Computed values

With PBE, we obtain for tetragonal Fe6PtNi (P4/mmm, tetragonal) (remark: another spin order may be lower) a magnetic moment of 16.96 μB/formula unit.

Calculations on rhombohedral CsLaO2 (R-3m, rhombohedral) with r2SCAN yield a magnetic moment of 0.00 μB/formula unit.

Calculations on Fe2Ni5 (R-3m) with PBEsol (remark: another spin order may be lower) yield a magnetic moment of 7.96 μB/formula unit.

With r2SCAN+rVV10, we obtain for YPt2In (Fm-3m) a magnetic moment of 0.00 μB/formula unit.

Calculations on rutile VO2 (P42/mnm) with WC yield a magnetic moment of 0.98 μB/formula unit.

With PBEsol, we obtain for monoclinic CoCd3O4 (Pm, monoclinic) a magnetic moment of 0.00 μB/formula unit.

Calculations on rhombohedral W4MoC5 (R-3m, rhombohedral) with r2SCAN yield a magnetic moment of 0.00 μB/formula unit.

With r2SCAN+U, we obtain for monoclinic CaNiF5 (C2/c, monoclinic) a magnetic moment of 0.00 μB/formula unit.

Calculations on triclinic NiAl3V4O16 (P-1, triclinic) with r2SCANh (remark: the magnetic order is undecided) yield a magnetic moment of 0.00 μB/formula unit.

With r2SCAN, we obtain for tetragonal Rb4CuVF8 (P4/mmm, tetragonal) (remark: another spin order may be lower) a magnetic moment of 3.56 μB/formula unit.

Calculations on LuAlS3 (P-3m1) with r2SCAN+rVV10 yield a magnetic moment of 0.00 μB/formula unit.

Calculations on trigonal CuCoF6 (P321, trigonal) with r2SCAN yield a magnetic moment of 0.00 μB/formula unit.

Calculations on chalcopyrite CdSnAs2 (I-42d, tetragonal) with r2SCAN+rVV10 yield a magnetic moment of 0.00 μB/formula unit.

Calculations on tetragonal In2AsSe (P4/mmm, tetragonal) with r2SCAN yield a magnetic moment of 0.00 μB/formula unit.

Calculations on Mn2TiO6 (Pmn21) with r2SCAN yield a magnetic moment of 0.00 μB/formula unit.

With r2SCAN, we obtain for YCrFeCoC (Pmmm) (remark: another spin order may be lower) a magnetic moment of 3.89 μB/formula unit.

Calculations on trigonal BeTiN2 (P3m1, trigonal) with r2SCAN yield a magnetic moment of 0.00 μB/formula unit.

With r2SCAN, we obtain for Cu2NiMn3O8 (R-3m) a magnetic moment of 11.00 μB/formula unit.

With r2SCAN+U, we obtain for monoclinic Sr2GdMoO6 (P21/c, monoclinic) a magnetic moment of 0.00 μB/formula unit.

Calculations on tetragonal Co3P (I-4, tetragonal) with r2SCAN yield a magnetic moment of 3.75 μB/formula unit.

Calculations on monoclinic Pd2ZnSi (P21, monoclinic) with r2SCAN yield a magnetic moment of 0.00 μB/formula unit.

Calculations on orthorhombic InGeI3 (Pna21, orthorhombic) with r2SCAN+rVV10 yield a magnetic moment of 0.00 μB/formula unit.

With r2SCAN, we obtain for trigonal EuMg2As2 (P-3m1, trigonal) (remark: the magnetic order is undecided) a magnetic moment of 7.0 μB/formula unit.

With r2SCAN+rVV10, we obtain for orthorhombic RbGdMnS3 (Cmcm, orthorhombic) a magnetic moment of 0.00 μB/formula unit.